Calculated properties

Ba3 Ga2 Pb2 [Immm] by r2SCAN -> nearest neighbours (Ga–Ga) 2.43 Å, nearest neighbours (Ga–Pb) 2.84 Å, nearest neighbours (Ba–Ga) 3.60 Å
Ag4 Ga1 Zn7 [P-3m1] by r2SCAN -> nearest neighbours (Zn–Zn) 2.67 Å, nearest neighbours (Ag–Zn) 2.76 Å, nearest neighbours (Zn–Ga) 2.76 Å
Mg5 Sn4 Zn1 [P4/mmm] by r2SCAN -> nearest neighbours (Mg–Mg) 2.95 Å, nearest neighbours (Mg–Zn) 2.96 Å, nearest neighbours (Mg–Sn) 3.08 Å
C3 Fe1 Sc3 [Cmcm] by r2SCAN -> nearest neighbours (Fe–C) 1.79 Å, nearest neighbours (Sc–C) 2.20 Å
C8H6N2O2 [P-1] by r2SCAN+rVV10 -> nearest neighbours (H–N) 1.01 Å, nearest neighbours (C–H) 1.08 Å, nearest neighbours (C–N) 1.16 Å, nearest neighbours (C–O) 1.24 Å, nearest neighbours (C–C) 1.37 Å
Ba2 In1 Se5 Zr1 [Cmc21] by r2SCAN+rVV10 -> nearest neighbours (In–Se) 2.52 Å, nearest neighbours (Zr–Se) 2.60 Å, nearest neighbours (Ba–Se) 3.23 Å
In3 Ru1 Sc1 [Pm-3m] by r2SCAN -> nearest neighbours (Ru–In) 2.81 Å, nearest neighbours (Sc–In) 3.00 Å, nearest neighbours (In–In) 3.01 Å
Cu2AlF6 [Pnnm] by r2SCAN+U -> nearest neighbours (Al–F) 1.81 Å, nearest neighbours (Cu–F) 1.99 Å
Bi2 S4 Sr3 Te2 [R-3m] by r2SCAN+rVV10 -> nearest neighbours (Sr–S) 2.99 Å, nearest neighbours (Bi–Te) 3.03 Å
Ca3 La1 Pd8 [R3m] by r2SCAN -> nearest neighbours (Pd–Pd) 2.72 Å, nearest neighbours (Ca–Pd) 3.12 Å, nearest neighbours (La–Pd) 3.19 Å
In8As7P [F-43m] by r2SCAN+rVV10 -> nearest neighbours (In–P) 2.58 Å, nearest neighbours (In–As) 2.62 Å
Mg1 Ni1 Pt2 [I4/mmm] by r2SCAN -> nearest neighbours (Mg–Pt) 2.69 Å, nearest neighbours (Ni–Pt) 2.69 Å